First-principles data

Formula, Space group, Theory, Result
tetragonal Ag2BeCl4, I-42m, r²SCAN+rVV10, hole eff. mass (ab plane) 2.2 m0; effective hole mass along the crystallographic c axis 4.7 m0
monoclinic Na2Pu2O7, C2/m, r²SCAN, effective hole mass along the crystallographic c axis 1.9 m0; hole effective mass along the b axis 3.9 m0
tetragonal ThPoO, P4/nmm, r²SCAN+rVV10, hole eff. mass (ab plane) 0.27 m0; effective hole mass along the crystallographic c axis 1.2 m0
rhombohedral AgRuCl6, R-3, r²SCAN, hole eff. mass (ab plane) 4.0 m0; effective hole mass along the crystallographic c axis 7.0 m0
orthorhombic KNb5O13, Pbcm, r²SCAN, hole effective mass along a 1.4 m0; hole effective mass along the b axis 3.9 m0
monoclinic GaPaBr6, C2/m, r²SCAN+rVV10, hole effective mass along a direction 4° from [101] 0.52 m0; hole effective mass along a direction 5° from [10−1] 0.89 m0; hole effective mass along the b axis 13 m0
rhombohedral MgFe2SnO6, R3, r²SCAN+U, hole eff. mass (ab plane) 2.5 m0; effective hole mass along the crystallographic c axis 4.1 m0
K2Ce2VS6, C2/m, r²SCAN+rVV10, hole mass 20° off the a-axis 16 m0; hole effective mass along the b axis 31 m0; hole effective mass at 20° from the c* axis 32 m0